Computed values

We ran GGA-PBE on tetragonal Ti2Ni2B3C2 in No. 139 and found that its calculated density is 5.06 g/cm³, its decomposition energy (negative if stable) is 299 meV/atom, its cohesive energy per atom is 6.42 eV atom⁻¹ and its total DOS at the Fermi energy is 0.51 per eV per atom.
When orthorhombic K2CuVSe4 in No. 70 is calculated with r²SCAN, the calculated density is 3.78 g/cm³, the decomposition energy (negative if stable) is 16 meV/atom and the cohesive energy per atom is 3.59 eV atom⁻¹.